{"formula": "Hf3Pd2ZnAl3", "sg": "P-62m, No. 189", "xc": "DFT-r2SCAN", "nearest neighbours (Zn–Al) [Å]": 2.55, "nearest neighbours (Pd–Al) [Å]": 2.65, "nearest neighbours (Hf–Zn) [Å]": 2.81}
{"formula": "Mg2ZnHgSSe3", "sg": "Pm, No. 6", "xc": "DFT-HSE06", "calculated band gap [eV]": 1.85}
{"formula": "CdHgS2(11-20)", "sg": "R3m, No. 160", "case": "film 4.1 angstroms in thickness", "xc": "HSE06@PBE", "surface electron affinity [eV]": 3.89}
{"formula": "MgGeF6", "sg": "Fm-3m", "xc": "evGW@r2SCAN", "calculated smallest direct gap [eV]": 12.54}
{"formula": "laitakarite (Bi4Se3)", "case": "+3% biaxial strain in (0001), no Poisson relaxation", "xc": "rVV10", "calculated band gap [eV]": 0.00}
{"formula": "CaBPO5", "sg": "P3121", "case": "(10-10) surface, ending in O (out of CaO) over O, P, Ca (out of CaO) and O, from the bulk band edges", "xc": "DFT-r2SCAN", "surface ionization energy [eV]": 7.27}
{"formula": "Sb2AsSe2", "sg": "C2/m", "case": "at 600 K", "xc": "r2SCAN+rVV10", "frequency below which heat is carried (50%) [cm-1]": 30, "frequency below which heat is carried (90%) [cm-1]": 82}
{"formula": "δ-germanium disulfide", "sg": "I41/acd, No. 142", "case": "Cl at the S position, 16d (0, 0.25, 0.01), at the defect's most favourable chemical potentials", "xc": "r2SCAN+rVV10 with HSE06 band edges", "formation energy with Fermi level in mid gap [eV]": 1.01}
{"formula": "DyWC2", "sg": "Pnma, No. 62", "xc": "DFT-r2SCAN", "shear modulus [GPa]": 124, "Young's modulus [GPa]": 314, "Poisson ratio": 0.26, "density [g/cm³]": 11.9, "hydrostatic bulk modulus [GPa]": 219, "universal anisotropy index": 0.10}
{"formula": "MgHf3Mn2", "sg": "P4/mmm, No. 123", "xc": "DFT-r2SCAN", "electrons per atom (filled shells, Hf 5d)": 3.2, "band centre from the Fermi level (filled shells, Hf 5d) [eV]": -2.00, "electrons per atom (filled shells, Mn 3d)": 6.0, "band centre from the Fermi level (filled shells, Mn 3d) [eV]": -1.27}
{"formula": "CdFe(SO4)2", "sg": "C2/m, No. 12", "xc": "DFT-HSE06", "sizes of the largest moments within atomic spheres (Fe) [μB]": 3.46}
{"formula": "Ni2Rh7Ir2", "sg": "P-1, No. 2", "xc": "DFT-r2SCAN", "formation energy [eV/atom]": 0.02}
{"formula": "In6Te2S", "sg": "C2/m, No. 12", "xc": "PET-OMat-S (machine-learned potential)", "volume [Å³/atom]": 31.8}
{"formula": "Na3Bi2ScS6", "sg": "C2/m, No. 12", "xc": "DFT-r2SCAN", "nearest neighbours (Sc–S) [Å]": 2.63, "nearest neighbours (Bi–S) [Å]": 2.81, "nearest neighbours (Na–S) [Å]": 2.86}
{"formula": "Ca2CoIrN2", "sg": "Pmmm, No. 47", "case": "193Ir Mössbauer resonance", "xc": "DFT-r2SCAN", "isomer shift against Ir metal (Ir) [mm/s]": 1.72}
{"formula": "AlVF5", "sg": "Immm, No. 71", "xc": "r2SCAN+U", "gap slope with pressure [meV/GPa]": 1.4, "calculated gap slope with log volume [eV]": -0.15, "calculated least direct gap slope with log volume [eV]": 0.02, "log moment slope with log volume": 0.01, "hydrostatic bulk modulus [GPa]": 110}